DFT (PBEsol) gives tetragonal silicon(IV) sulfide a volume of the unit cell of 259.9 Å³ and a number of formula units Z of 4. DFT-LDA predicts that YLuZr in #156 has a volume of the unit cell (3 atoms) of 75.44 Å³. vdW-DF-C09 gives ordered Sr₂Zn₀.₅Cd₀.₅ in #65 a volume of the unit cell (12 atoms) of 415.6 Å³. PET-MAD-S 1.6 (machine-learned potential) predicts that GaAl3N4 in Pm has a volume of the unit cell of 85.28 Å³ and a number of formula units Z of 1.